r2SCAN predicts that Li2CuNbS4 [I-4] has a unit cell volume of 329.1 Å³, a number of atoms in the cell of 16 and a volume per atom of 20.57 Å³.

SCAN gives gallium sesquisulfide [#44] a unit cell volume (Z = 2) of 217.0 Å³ and a volume per atom of 21.70 Å³.